- beta-potassium hexafluoroaluminate: diffusion Monte Carlo on cohesion (with LDA's fixed nodes, against r2SCAN) ΔE_coh (DMC − DFT) 0.01 eV/atom
- sodium thiocyanate (Pnma): diffusion Monte Carlo on cohesion (with LDA's fixed nodes, against r2SCAN+rVV10) ΔE_coh (DMC − DFT) -0.05 eV/atom